DFT results

* Y3InO6 (R-3): r²SCAN temperature derivative of the valence band maximum energy at 300 K without thermal expansion 0.29 meV/K, VBM ZPR (fixed lattice) 284 meV, VB edge energy shift ΔEv at 300 K excluding lattice expansion 328 meV
* YCuSnS3 (P21/m): r²SCAN temperature derivative of the conduction band minimum energy at 300 K without thermal expansion -0.26 meV/K, conduction band edge shift due to zero-point motion in a fixed cell -57 meV, fixed-lattice ΔE_CBM(300 K) -112 meV
* PbSbO2I (Cmcm): r²SCAN temperature derivative of the conduction band minimum energy at 300 K without thermal expansion -0.14 meV/K, conduction band edge shift due to zero-point motion in a fixed cell -72 meV, fixed-lattice ΔE_CBM(300 K) -91 meV
* half-Heusler LiCdAs: r²SCAN temperature derivative of the conduction band minimum energy at 300 K without thermal expansion -0.05 meV/K, conduction band edge shift due to zero-point motion in a fixed cell -19 meV, fixed-lattice ΔE_CBM(300 K) -26 meV
* anhydrite (calcium sulfate): r²SCAN temperature derivative of the conduction band minimum energy at 300 K without thermal expansion -0.63 meV/K, conduction band edge shift due to zero-point motion in a fixed cell -316 meV, fixed-lattice ΔE_CBM(300 K) -425 meV
* pyrite-type ruthenium ditelluride: r²SCAN temperature derivative of the conduction band minimum energy at 300 K without thermal expansion 0.06 meV/K, conduction band edge shift due to zero-point motion in a fixed cell 3 meV, fixed-lattice ΔE_CBM(300 K) 15 meV
* post-perovskite calcium stannate: r²SCAN temperature derivative of the conduction band minimum energy at 300 K without thermal expansion -0.25 meV/K, conduction band edge shift due to zero-point motion in a fixed cell -159 meV, fixed-lattice ΔE_CBM(300 K) -195 meV
* alpha-tellurium dioxide: r²SCAN temperature derivative of the valence band maximum energy at 300 K without thermal expansion 0.42 meV/K, VBM ZPR (fixed lattice) 230 meV, VB edge energy shift ΔEv at 300 K excluding lattice expansion 309 meV